## Ca2HfZrN4 in P2/m
HSE results
calculated band gap: 1.4 eV